{"formula": "monoclinic NbWTiC₃", "sg": "Cm", "xc": "r²SCAN+SOC", "volume of the unit cell (Z = 2) [Å³]": 131.4}
{"formula": "Ga4NP3", "sg": "R3m", "xc": "r²SCAN", "unit cell volume (hexagonal axes) [Å³]": 431.4, "number of formula units Z": 3, "volume per atom [Å³]": 17.98}
{"formula": "tetragonal GaZr₈Ge₇O₃₂", "sg": "I4̄", "xc": "HSE06", "cell volume [Å³]": 1002, "number of formula units Z": 2}
{"formula": "monoclinic Sc₄P₂SeS", "sg": "C2/c", "xc": "r²SCAN", "cell volume [Å³]": 606.3, "number of atoms in the cell": 32}
{"formula": "C", "sg": "Fd-3m", "xc": "r²SCAN", "volume of the unit cell [Å³]": 45.00, "number of atoms in the cell": 8, "volume per atom [Å³]": 5.625}
{"formula": "orthorhombic SrBiNbO₅", "sg": "Pna2₁", "xc": "r²SCAN", "unit cell volume (32 atoms) [Å³]": 463.4}
{"formula": "Au3NbSeTe3", "sg": "R3m", "xc": "r²SCAN", "cell volume V (hexagonal axes) [Å³]": 723.0, "number of formula units Z": 3}
{"formula": "trigonal CsKHfF₆", "sg": "P3m1", "xc": "PBE", "volume of the unit cell (Z = 1) [Å³]": 169.2, "volume per atom [Å³]": 18.81}
{"formula": "LiSrP", "sg": "P-6m2", "xc": "PBEsol", "unit-cell volume (3 atoms) [Å³]": 65.39}
{"formula": "4H-ZnSe", "sg": "P6₃mc", "xc": "PET-OMat-S (machine-learned potential)", "cell volume (8 atoms) [Å³]": 189.1}
{"formula": "anti-Ruddlesden-Popper Sr₄Sb₂O", "sg": "I4/mmm", "xc": "PBE", "volume of the conventional unit cell [Å³]": 434.0, "number of atoms in the cell": 14}
{"formula": "rhombohedral Sr₂IrZn", "sg": "R3m", "xc": "HSE06", "volume of the unit cell (hexagonal axes) [Å³]": 398.3, "number of atoms in the cell": 12}
{"formula": "rhombohedral HfC", "sg": "R3m", "xc": "PBE", "cell volume (hexagonal axes, 66 atoms) [Å³]": 1050}
{"formula": "delta′-NbN", "sg": "P6₃/mmc", "xc": "r²SCAN+D3(BJ)", "volume of the conventional unit cell (4 atoms) [Å³]": 42.16}
{"formula": "MgZn4Se4Te", "sg": "Imm2", "xc": "PBEsol", "unit cell volume [Å³]": 484.3, "number of atoms in the cell": 20}
{"formula": "tetragonal Li₅Mn₃P₄", "sg": "P4̄2m", "xc": "r²SCAN", "volume of the unit cell (12 atoms) [Å³]": 194.4}